Calculated properties

According to r2SCAN, Nb$_{2}$Pd$_{9}$Cu in P4/mmm, no. 123 has a number of 4d electrons per niobium atom in filled states of 3.9, an occupied Nb 4d band centre relative to E$_{F}$ of -3.46 eV, a number of 4d electrons per palladium atom in filled states of 9.2, an occupied Pd 4d band centre relative to E$_{F}$ of -3.33 eV, a number of 3d electrons per copper atom in filled states of 9.8 and an occupied Cu 3d band centre relative to E$_{F}$ of -1.84 eV.
At the MACE-MPA-0 (machine-learned potential) level, SrAgBi in I4$_{1}$md, no. 109 (under 4 GPa pressure) shows a lowest optical-branch frequency at the BZ center (negative for an imaginary mode) of 30.74 1/cm.
At the r²SCAN+rVV10 level, Ba$_{4}$Rh$_{2}$AgZn in P$\bar{6}$m2, no. 187 shows a Rh–Ag nearest-neighbor distance of 2.61 Å, a Rh–Zn nearest-neighbor distance of 2.61 Å and a Ba–Rh nearest-neighbor distance of 3.32 Å.
According to r2SCAN, CuSi$_{64}$ in R$\bar{3}$m, no. 166 has a density of states at the Fermi level of 0.10 per eV per atom.
At the r²SCAN+rVV10 level, Sc$_{2}$Te$_{5}$O$_{13}$ in P$\bar{1}$, no. 2 shows a dE_g/dP of -48.1 meV/GPa, a theoretical slope of E$_{g}$ versus the natural logarithm of volume of 2.55 eV, a theoretical a$_{V}$ (lowest direct gap) of 2.45 eV and a bulk modulus of elasticity of 53.0 GPa.
At the r2SCAN level, Sr$_{3}$Ga$_{3}$Ge$_{2}$TaO$_{14}$ in P321, no. 150 shows a static dielectric constant of 13.9.
At the r2SCAN level, Y4CoGa in C2/c shows an average Bader charge of Y of 1.17 e, an average Bader charge of Co of -2.30 e and an average Bader charge of Ga of -2.38 e.
At the r²SCAN+rVV10 level, C2/m Sr2Ru3O10(100) on C2/m AlWO4(20-1) (remark: this method failed a lab check: work of separation) shows an ideal work of separation of 0.54 J m⁻².
According to r²SCAN+rVV10, Pm-3m CuAu3(100) on P42/nmc ZrO2(001) has a closest atomic contact across the interface of 1.98 Å and an interfacial dipole shift of 0.40 eV.
At the r2SCAN level, Ba2Pt2Sn in Immm shows a cell volume per atom of 27.6 Å³ per atom.
At the r2SCAN level, YAg$_{5}$Ga$_{7}$ in Imm2, no. 44 shows a spectral width of the indefinite-permittivity range of 0.00 eV and a ⟨ε$_{2}$^inter⟩ (800–2500 nm) of 64.
At the r²SCAN+rVV10 level, amorphous In$_{0.4}$Ga$_{0.32}$Zn$_{0.28}$O$_{1.36}$ (remark: a learned potential made the glass) shows an average Z*(Ga) of 2.92 e, an average Z*(In) of 3.24 e, an average Z*(O) of -2.09 e and an average Z*(Zn) of 2.16 e.